r²SCAN run on Ca4Ti2Ta3N9 (P2/m) finished: bulk modulus = 215 GPa